DFT results

| Formula | Symmetry | Method | Remark | Magnetic moment per formula unit [μB] |
|---|---|---|---|---|
| LuY4In3 | P-31m | DFT (r2SCAN) | the magnetic order is undecided | 0.78 |
| Be<sub>12</sub>Nb | I4/mmm, tetragonal | DFT (r2SCAN) | - | 0.00 |
| V<sub>2</sub>MoBaO<sub>8</sub> | P-3m1, trigonal | r²SCAN+SOC | another spin order may be lower | 2.00 |
| C<sub>2</sub>F<sub>4</sub> (tetrafluoroethylene) | P2<sub>1</sub>/c, monoclinic | rev-vdW-DF2 | - | 0.00 |
| CrBF<sub>5</sub> | P2/c, monoclinic | r²SCAN+rVV10 | - | 0.00 |
| GaZnAu<sub>4</sub>Ce | P4<sub>2</sub>/mmc, tetragonal | DFT-PBEsol | - | 0.49 |
| L12 trinickel aluminide | - | r²SCAN+rVV10 | - | 0.89 |
| AlV3O6F2 | Pmm2 | hybrid DFT (HSE06) | the magnetic order is undecided | 4.00 |
| I<sub>6</sub>BrCl | P-1, triclinic | r²SCAN+D4 | - | 0.00 |
| BiKO<sub>2</sub> | C2/c, monoclinic | r²SCAN+rVV10 | - | 0.00 |
| W<sub>2</sub>O<sub>5</sub> (tungsten pentoxide) | Cm, monoclinic | r²SCAN+U | - | 0.00 |
| SnGe<sub>15</sub>Si<sub>8</sub> | P-42m, tetragonal | DFT (r2SCAN) | - | 0.00 |
| 2H-molybdenum diselenide | P6<sub>3</sub>/mmc, hexagonal | rev-vdW-DF2 | - | 0.00 |
| Fe5Ir | Cmmm | PBEsol+SOC | - | 12.83 |
| C₂Cu₃Pr | P6/mmm, No. 191 | DFT-PBE | another spin order may be lower | 2.39 |
| Mg<sub>29</sub>O<sub>28</sub> | P4/mmm, tetragonal | DFT (r2SCAN) | - | 0.00 |